{"formula": "Mg4IrRhGe2", "sg": "P-6m2", "xc": "DFT (r2SCAN)", "heat of formation [eV atom⁻¹]": -0.52}
{"formula": "FeNiRh6", "sg": "P4/mmm, no. 123", "xc": "DFT (r2SCAN)", "site-projected magnetic moment of Fe [μB]": 3.37, "site-projected magnetic moment of Ni [μB]": 1.03}
{"formula": "FeIr2Ru", "sg": "P4/mmm, no. 123", "xc": "DFT (r2SCAN)", "Im ε_inter at ħω = 3 eV": 23, "Im ε_inter at ħω = 5 eV": 7.8}
{"formula": "O6SbTaTi", "sg": "P-1, no. 2", "xc": "DFT (r2SCAN)", "static εr": 41.7}
{"formula": "PdRh2W", "sg": "Pmmn, no. 59", "xc": "DFT (r2SCAN)", "position of the reflectivity dip [nm]": 700, "R at the reflectance dip [%]": 58}
{"formula": "TlHfS2F", "sg": "P21/m", "case": "(010) surface, 12.7 Å film", "xc": "DFT (LDA)", "remark": "doubtful: it includes the strain energy of another functional's geometry", "E_surf [J/m2]": 0.68}
{"formula": "FeOZr3", "sg": "Pm-3m, no. 221", "xc": "BLYP", "remark": "not the ground state", "DOS near EF (about ±0.2 eV) [states/eV per atom]": 1.054, "DOS spin polarization near EF [%]": -25.51, "maximum local spin moment [μB]": 2.704}
{"formula": "Cd2CeI8", "sg": "C2/m, no. 12", "xc": "r2SCAN+rVV10", "energy above the convex hull [meV atom⁻¹]": 106, "E_coh per atom [eV atom⁻¹]": 2.58, "mass density [g/cc]": 4.97, "ΔHf (incl. SOC) [eV atom⁻¹]": -0.882}